CaNi₂O₃(O₂) (Pmmn) / r²SCAN+U / electron effective mass 1.20 electron masses
BiSb₃S₄Br₄ (P1) / rVV10 / electron effective mass 0.26 electron masses